Within DFT (LDA), Hf2CN [R-3m, rhombohedral] is found to have a volume of the conventional unit cell (hexagonal axes, Z = 3) of 137.4 Å³ and a volume per atom of 11.45 Å³.

Within rev-vdW-DF2, InB3N4 [Imm2, orthorhombic] is found to have a volume of the conventional unit cell of 182.3 Å³, a number of formula units Z of 2 and a volume per atom of 11.39 Å³.